Simulation summary

crystal	symmetry	method	result
MgNi2In	P6_3/mmc, No. 194	GGA-PBEsol	volume of the conventional unit cell (8 atoms) 118.8 Å³; volume per atom 14.85 Å³
TaCu5	C2/m, No. 12	MACE-MPA-0 (machine-learned potential)	unit cell volume (Z = 2) 156.7 Å³
SrCu2O2	I41/amd	vdW-DF2	unit cell volume 323.8 Å³; number of formula units Z 4
Li2HfO3	C2/m, No. 12	r²SCAN	unit cell volume (Z = 4) 243.1 Å³
YMg2Cu3	P6_3/mmc, No. 194	r²SCAN	cell volume V (Z = 2) 211.0 Å³
RePt2	I4_1/amd, No. 141	GGA-PBEsol	conventional cell volume 356.2 Å³; number of atoms in the cell 24; volume per atom 14.84 Å³
Mg2SnSiN4	I-42m	r²SCAN	unit cell volume (16 atoms) 192.9 Å³
PtSe2	R-3m, No. 166	rev-vdW-DF2	unit cell volume (hexagonal axes) 205.1 Å³; number of atoms in the cell 9; volume per atom 22.79 Å³
Fe7Co3Pd3Ni	P4mm, No. 99	GGA-PBE	volume of the unit cell 175.0 Å³; number of formula units Z 1
Au2In	Cmcm, No. 63	LDA	volume of the unit cell (Z = 4) 222.9 Å³
Zr6WPd	I4/mmm, No. 139	GGA-PBEsol	volume of the conventional unit cell 321.0 Å³; number of formula units Z 2; volume per atom 20.06 Å³
Na2Be2O3	P2_1/c, No. 14	r2SCAN+D3(BJ)	conventional cell volume (14 atoms) 122.8 Å³
Nb6SiC2N3	Amm2	r²SCAN	cell volume (Z = 2) 290.7 Å³; volume per atom 12.11 Å³
Fe2RuPd2Ni3	Pmm2, No. 25	GGA-PBE	volume of the conventional unit cell (Z = 1) 102.3 Å³
YNbN2	P63/mmc	r²SCAN	cell volume V 97.38 Å³; number of formula units Z 2
Zr6AgGa2	P-62m, No. 189	GGA-PBE	unit cell volume (9 atoms) 189.5 Å³; volume per atom 21.05 Å³
Sn2Sb3	R-3m	r2SCAN+rVV10	conventional cell volume (hexagonal axes) 429.8 Å³; number of formula units Z 3
La6N5	P-3m1, No. 164	r2SCAN+rVV10	unit cell volume 226.5 Å³; number of atoms in the cell 11
Mg2Al6B2C5	R-3c	r²SCAN	volume of the unit cell (hexagonal axes, 90 atoms) 1027 Å³
ZnGaNO	Pmc21	LDA	cell volume V (8 atoms) 90.66 Å³; volume per atom 11.33 Å³
half-Heusler LuPtBi	F-43m	r2SCAN0	unit-cell volume 286.4 Å³; number of formula units Z 4
Co2NiAl3	P4/mmm, No. 123	EAM (force field)	volume of the unit cell 78.90 Å³; number of atoms in the cell 6
Sc3Pd3GeAs2	P-62m, No. 189	r²SCAN	unit-cell volume 153.5 Å³; number of atoms in the cell 9
Zr2Co2Ag	P4/mbm, No. 127	PET-OMat-S (machine-learned potential)	cell volume (Z = 2) 164.7 Å³
MnIrPtZn	P4mm, No. 99	r²SCAN	volume of the conventional unit cell (8 atoms) 111.6 Å³; volume per atom 13.95 Å³
C5H7N9	Pc, No. 7	r2SCAN+rVV10	volume of the conventional unit cell (42 atoms) 416.2 Å³
Ir3SeBr7	P3m1, No. 156	r2SCAN+rVV10	unit cell volume (Z = 1) 276.1 Å³
PbLi6Sc	R-3m, No. 166	GGA-PBEsol	conventional cell volume (hexagonal axes) 459.6 Å³; number of atoms in the cell 24; volume per atom 19.15 Å³
Zr2Te3SeCl4	Cm, No. 8	r2SCAN+D3(BJ)	cell volume V 560.3 Å³; number of atoms in the cell 20
La2Y2O4I3Br	I4mm, No. 107	r2SCAN+D3(BJ)	cell volume 584.6 Å³; number of formula units Z 2; volume per atom 24.36 Å³
Sn3Ge3STe5	Cm, No. 8	r²SCAN	volume of the conventional unit cell (24 atoms) 713.0 Å³; volume per atom 29.71 Å³
Y3GaO6	Cmc2_1, No. 36	PET-MAD-S 1.6 (machine-learned potential)	cell volume 531.0 Å³; number of formula units Z 4; volume per atom 13.28 Å³